cubic barium zirconate (space group Pm-3m, no. 221), -3% biaxial (110) strain at constant perpendicular cell length by DFT-PBEsol → directionally averaged hole effective mass (harmonic mean) 1.211 m₀, elastic strain energy 34.76 meV/atom, mean in-plane normal stress in the tension-positive convention -13.66 GPa
SrSiF6 (space group R-3) by DFT-PBEsol (remark: doubtful) → directionally averaged hole effective mass (harmonic mean) 6.745 m₀
strontium scandium gold oxide Sr2ScAuO6 (space group Fm-3m, no. 225), pressure: 6 GPa by DFT (LDA) (remark: doubtful) → directionally averaged hole effective mass (harmonic mean) 2.177 m₀
Ag2ScAlO4 (space group P2/m), 1 + 1 superlattice by mBJ → directionally averaged hole effective mass (harmonic mean) 1.108 m₀
AtLa3O4 (space group P4/mmm, no. 123) by DFT-r2SCAN (remark: doubtful) → directionally averaged hole effective mass (harmonic mean) 2.206 m₀
C8H6S2 (space group P21/c, no. 14), ε = +1.5% along [001], all other strain components zero by SCAN → directionally averaged hole effective mass (harmonic mean) 5.251 m₀
BaIrO6Sb (space group P312, no. 149) by DFT-HSE06 → directionally averaged hole effective mass (harmonic mean) 2.239 m₀, largest single-site spin moment (m_max) 1.035 Bohr magnetons
F2H3K5 (space group C2/m, no. 12) by DFT-HSE06 (remark: doubtful) → directionally averaged hole effective mass (harmonic mean) 1.844 m₀
CClP (space group I4mm, no. 107), pressure: 1.5 GPa by rVV10 (remark: doubtful) → directionally averaged hole effective mass (harmonic mean) 0.959 m₀
magnesium iron hydride (Mg2FeH6) (space group Fm-3m, no. 225), pressure: 10 GPa by DFT-PBEsol (remark: doubtful) → directionally averaged hole effective mass (harmonic mean) 7.118 m₀
potassium sodium arsenide KNa2As (space group Pmmn, no. 59) by DFT-r2SCAN (remark: doubtful) → directionally averaged hole effective mass (harmonic mean) 0.330 m₀
Zn2Sn2PAs3 (space group C2) by DFT-r2SCAN → directionally averaged hole effective mass (harmonic mean) 0.104 m₀, maximum phonon frequency at Γ (simulation cell) 322.3 1/cm
strontium zinc oxide Sr2ZnO3 (space group Immm, no. 71) by DFT-PBEsol (remark: doubtful: two programs disagree under PBEsol) → directionally averaged hole effective mass (harmonic mean) 1.289 m₀
ordered Ga0.6Al0.4P0.8As0.2 (space group R3m, no. 160) by optB88-vdW → directionally averaged hole effective mass (harmonic mean) 0.263 m₀
ordered BiOCl0.5Br0.5 (space group P4mm, no. 99) by r2SCAN+D3(BJ) → directionally averaged hole effective mass (harmonic mean) 1.320 m₀
SrGeBr6 (space group Fm-3m) by SCAN (remark: doubtful) → directionally averaged hole effective mass (harmonic mean) 1.640 m₀